Computed values

Crystal & Space group & Method & Result \\
\hline
Hf4Ru3Rh & I4/mmm & r2SCAN & volume of the unit cell (Z = 2) 271.0 Å³ \\
KTiF5 & Immm & PBEsol & volume of the unit cell (Z = 2) 251.9 Å³ \\
C12H15ClN2O5 & P-1 & r2SCAN+rVV10 & volume of the unit cell 649.6 Å³; number of atoms in the cell 70 \\
SrScCuSeTe2 & Cmcm & PET-OMat-S (machine-learned potential) & volume of the unit cell (Z = 4) 626.9 Å³ \\
C13H11NS2 & P-1 & r2SCAN+rVV10 & volume of the unit cell (Z = 2) 550.8 Å³ \\
Ti2VCoZnSi & Pmmn & r2SCAN & volume of the unit cell 1007 Å³; number of atoms in the cell 72; volume per atom 13.98 Å³ \\
orthorhombic SrCuO2 & - & r2SCANh & volume of the unit cell 226.6 Å³; number of atoms in the cell 16; volume per atom 14.16 Å³ \\
AlSnTaO6 & P42nm & r2SCAN & volume of the unit cell 195.3 Å³; number of atoms in the cell 18 \\
VReS2Te2 & P-6m2 & rev-vdW-DF2 & volume of the unit cell 121.1 Å³; number of atoms in the cell 6; volume per atom 20.19 Å³ \\
KLaHf2S6 & P4/mmm & revPBE & volume of the unit cell (Z = 1) 249.7 Å³ \\
BaMgO2 & P4/mmm & PBEsol & volume of the unit cell (4 atoms) 65.53 Å³ \\
zinc-blende cadmium sulfide & - & PBEsol & volume of the unit cell (Z = 4) 198.4 Å³ \\
Hf8Si & I4/mmm & PBEsol & volume of the unit cell 364.5 Å³; number of formula units Z 2 \\
O3-NaRhO2 & R-3m & PET-OMAD-S (machine-learned potential) & volume of the unit cell (hexagonal axes, 12 atoms) 128.9 Å³; volume per atom 10.74 Å³ \\
CaCuAgSi2 & I-4m2 & PBEsol & volume of the unit cell 171.7 Å³; number of formula units Z 2; volume per atom 17.17 Å³ \\
TiNbSbO6 & Cc & r2SCAN & volume of the unit cell (36 atoms) 445.3 Å³ \\
ReMoP2I2 & Pmc21 & rev-vdW-DF2 & volume of the unit cell 264.6 Å³; number of formula units Z 2 \\
CdGaAsS & R3m & r2SCAN+rVV10 & volume of the unit cell (hexagonal axes) 283.4 Å³; number of atoms in the cell 12 \\
YPdNiIn & F-43m & MACE-MPA-0 (machine-learned potential) & volume of the unit cell (Z = 4) 299.4 Å³ \\
La2EuGe2S8 & Cc & r2SCAN+rVV10 & volume of the unit cell (Z = 4) 1279 Å³; volume per atom 24.60 Å³ \\
Rb2Au2SeS5 & C2 & r2SCAN & volume of the unit cell 576.7 Å³; number of formula units Z 2; volume per atom 28.83 Å³ \\
Li3BP2O8 & C2/c & r2SCAN & volume of the unit cell 1142 Å³; number of formula units Z 8; volume per atom 10.20 Å³ \\
Hf6TeSe3 & Amm2 & rVV10 & volume of the unit cell 462.5 Å³; number of formula units Z 2 \\
Y2Au5In & P4/mmm & r2SCAN & volume of the unit cell 164.0 Å³; number of atoms in the cell 8; volume per atom 20.50 Å³ \\
SrMgAg5 & I-4m2 & PBEsol & volume of the unit cell (Z = 2) 279.7 Å³ \\
InGa & Pm-3m & r2SCAN & volume of the unit cell (2 atoms) 44.96 Å³ \\
BaRhAuP & P4/nmm & r2SCAN & volume of the unit cell (Z = 2) 180.8 Å³ \\
CoSb2O6 (cobalt antimonate) & P42/mnm & B3LYP & volume of the unit cell 207.9 Å³; number of atoms in the cell 18 \\
CuIn3 & Pm-3m & r2SCAN & volume of the unit cell (4 atoms) 86.80 Å³ \\
hexagonal close-packed lanthanum & - & PET-OMat-S (machine-learned potential) & volume of the unit cell 75.29 Å³; number of atoms in the cell 2 \\
InGaP2 & Cm & HISS & volume of the unit cell 539.8 Å³; number of formula units Z 6; volume per atom 22.49 Å³ \\
HfTaCS & P-6m2 & PET-MAD-S 1.6 (machine-learned potential) & volume of the unit cell (Z = 2) 113.4 Å³; volume per atom 14.18 Å³ \\